According to DFT-r2SCAN, Nb5Sn [Cmmm] has a volume of 18.5 Å³ per atom. According to DFT-r2SCAN, BiSn₂La₄ [I4̄2d] has a formation energy of -1.00 eV per atom.